Simulation summary

HSEsol gives a (100)-oriented Cs$_2$Te$_3$ surface in Immm (4.4 Å slab) a surface electron affinity of 2.20 eV.
HSE06 gives a (010)-oriented Ga$_2$SnO$_4$ surface in Ama2 (terminated by Sn over 2 O, from the bulk band edges) a surface electron affinity of 2.08 eV.
HSE06 gives a (10$\bar{1}$7)-oriented La$_2$OSeF$_2$ surface in R$\bar{3}$m (terminated by F over O, from the bulk band edges) a surface electron affinity of 1.95 eV.
r2SCAN gives a (102)-oriented BaAgSeF surface in P4/nmm (terminated by AgF over Se, from the bulk band edges) a surface electron affinity of 2.48 eV.